DFT results

r2SCAN meta-GGA gives Sc₆Sb₅Se [C2/m, no. 12] a volume of the unit cell of 590.2 Å³ and a number of atoms in the cell of 24. r2SCAN meta-GGA gives Mg₂PdSn [P4/mmm, no. 123] a unit-cell volume (4 atoms) of 77.60 Å³.